{"compound": "La₂Pt₄In₅", "space_group": "Fmmm", "method": "DFT (r2SCAN)", "reflectance (450 nm) [%]": 45, "reflectance (550 nm) [%]": 47, "reflectance (633 nm) [%]": 54, "reflectance (650 nm) [%]": 54}
{"compound": "Ca₃AgGe₃", "space_group": "Cmcm", "method": "DFT (r2SCAN)", "reflectance (450 nm) [%]": 48, "reflectance (550 nm) [%]": 46, "reflectance (633 nm) [%]": 48, "reflectance (650 nm) [%]": 48}
{"compound": "TiMn₂Al₅", "space_group": "I4/mmm", "method": "DFT (r2SCAN)", "reflectance (450 nm) [%]": 52, "reflectance (550 nm) [%]": 56, "reflectance (633 nm) [%]": 56, "reflectance (650 nm) [%]": 56}
{"compound": "Li₈Nd₇Ge₁₀", "space_group": "Cmmm", "method": "DFT (r2SCAN)", "reflectance (450 nm) [%]": 46, "reflectance (550 nm) [%]": 47, "reflectance (633 nm) [%]": 47, "reflectance (650 nm) [%]": 46}
{"compound": "MgPd", "space_group": "P4/mmm", "method": "DFT (r2SCAN)", "reflectance (450 nm) [%]": 52, "reflectance (550 nm) [%]": 63, "reflectance (633 nm) [%]": 69, "reflectance (650 nm) [%]": 71}
{"compound": "Y₅Ir₃", "space_group": "P6₃/mcm", "method": "DFT (r2SCAN)", "reflectance (450 nm) [%]": 51, "reflectance (550 nm) [%]": 52, "reflectance (633 nm) [%]": 57, "reflectance (650 nm) [%]": 59}
{"compound": "AgSn₃Te₄", "space_group": "I4/mmm", "method": "r2SCAN+rVV10", "reflectance (450 nm) [%]": 64, "reflectance (550 nm) [%]": 66, "reflectance (633 nm) [%]": 65, "reflectance (650 nm) [%]": 64}
{"compound": "MgZrZn10", "space_group": "Pmmm", "method": "DFT (r2SCAN)", "reflectance (450 nm) [%]": 60, "reflectance (550 nm) [%]": 57, "reflectance (633 nm) [%]": 58, "reflectance (650 nm) [%]": 58}